{"compound": "Zr₂.₅La₂.₅Si₄", "space_group": "P4₁2₁2", "system": "configurationally random alloy", "method": "r2SCAN", "V/N [Å3/atom]": 23.0}
{"compound": "GeBi₂SeTe₃", "space_group": "R3m", "method": "rVV10", "ΔE_f [eV/atom]": -0.21}
{"compound": "hafnium trisulfide", "space_group": "P2₁/m", "system": "+1.8% shear strain between [100] and [010]", "method": "r²SCAN+D3(BJ)", "lowest zone-center optical phonon frequency (negative if imaginary) [1/cm]": 73.00}
{"compound": "rhombohedral lanthanum gallate", "space_group": "R3̄c", "system": "vacant lanthanum site (Va_La)", "method": "r²SCAN with HSE06 band edges", "remark": "further charges may be stable", "no. of unpaired electrons for defect charge +3": 0.00, "no. of unpaired electrons for defect charge +1": 0.00, "no. of unpaired electrons for defect charge -2": 1, "no. of unpaired electrons for defect charge -3": 0.00}
{"compound": "Ba₂ScO₃F", "space_group": "I4mm", "system": "n-type conduction", "method": "HSE06 + spin-orbit coupling", "Seebeck coefficient at room temperature and a carrier concentration of 1e+18 cm⁻³ [uV/K]": -417, "Seebeck coefficient at room temperature and a carrier concentration of 1e+19 cm⁻³ [uV/K]": -225, "Seebeck coefficient at room temperature and a carrier concentration of 1e+20 cm⁻³ [uV/K]": -75}
{"compound": "GaCr₃TiSe₈", "space_group": "R3m", "system": "at 300 K", "method": "r2SCAN", "median MFP of heat-carrying phonons [nm]": 130, "thermal-conductivity-weighted median phonon group velocity [km s⁻¹]": 2.4, "median lifetime of heat-carrying phonons [ps]": 45}
{"compound": "Nb₃CrC₄", "space_group": "Pm3̄m", "system": "+2% biaxial strain in the (001) plane, other dimensions held", "method": "PBEsol", "electronic density of states near the Fermi level (within about 0.2 eV) [states/eV per atom]": 0.358, "degree of spin polarisation around E_F [%]": 1.11, "largest single-site spin moment (m_max) [μB]": 1.985, "elastic strain energy [meV atom⁻¹]": 19.82, "avg. in-plane stress (+ = tension) [GPa]": 14.25}
{"compound": "Sn₀.₆Ta₀.₄O₂.₂/GaN stack", "method": "r²SCAN with hybrid band edges", "remark": "a learned potential made the glass", "valence band offset ΔE_v (positive if lower in Sn₀.₆Ta₀.₄O₂.₂) [eV]": 1.268}
{"compound": "CaZrPb₂O₆", "space_group": "P4mm", "method": "GW (G0W0 from PBE)", "theoretical E_g^dir [eV]": 2.169}
{"compound": "3R-molybdenum ditelluride", "system": "tellurium on the molybdenum site (Te_Mo), in the growth that favours it most", "method": "r²SCAN+rVV10 with HSE06 band edges", "remark": "further charges may be stable", "ΔE_f(q = +2) with the Fermi energy at the VBM [eV]": 3.16, "ΔE_f(q = 0) with the Fermi energy at the VBM [eV]": 2.88, "ΔE_f(q = -1) with the Fermi energy at the VBM [eV]": 3.45, "ΔE_f(q = -2) with the Fermi energy at the VBM [eV]": 4.53, "ΔE_f(q = -3) with the Fermi energy at the VBM [eV]": 5.92, "ΔE_f(q = -4) with the Fermi energy at the VBM [eV]": 7.91}
{"compound": "Ti₃MoB₄", "space_group": "R3̄m", "system": "on the lattice of Ti3CrB4", "method": "PBEsol+DMFT", "largest screened d-shell local moment in the paramagnetic phase [μB]": 0.059, "maximum short-time (τ = 0) d-shell moment [μB]": 1.683, "mass enhancement m*/m": 1.060}
{"compound": "TiSnF6", "space_group": "P1", "method": "r²SCAN, of the electrons alone, at long wavelengths", "optical anisotropy Δn": 0.080, "refractive index (RI)": 1.707}
{"compound": "Ba3Ga4Ge4", "space_group": "C2/m", "method": "r2SCAN", "bare conduction-electron plasma energy E_p [eV]": 2.91, "lowest bare plasma energy over all polarisations [eV]": 2.17, "position of the lowest plasmon resonance [eV]": 11.82, "solar absorptance at zero transmittance [%]": 50, "visible light transmittance of a 10 nm film [%]": 25, "width of the hyperbolic frequency range [eV]": 0.00}
{"compound": "HfTiGeSi₃", "space_group": "C2", "method": "PBEsol+DMFT", "largest screened d-shell local moment in the paramagnetic phase [μB]": 0.067, "maximum short-time (τ = 0) d-shell moment [μB]": 1.621, "mass enhancement m*/m": 1.059}
{"compound": "La₂PtTe", "space_group": "R3̄m", "method": "HISS", "lowest zone-center optical phonon frequency (negative if imaginary) [1/cm]": 67.79}
{"compound": "RbCu₂VS₄", "space_group": "Ama2", "method": "r2SCAN", "bulk elastic modulus [GPa]": 25}